Simulation summary

rhombohedral GdOF was studied in MACE-MPA-0+D3(BJ) (machine-learned potential), where its conventional cell volume (hexagonal axes, 18 atoms) equals 251.1 Å³.